Simulation summary

crystal & space group & theory & result \\
\hline
GaAl$_{2}$BP$_{4}$ & Amm2 & GFN1-xTB (tight binding) & cell volume (16 atoms) 309.1 Å³ \\
tungsten titanium silicide (W$_{3}$TiSi$_{5}$) & Cm & MACE-MPA-0 (machine-learned potential) & unit-cell volume (Z = 2) 257.0 Å³ \\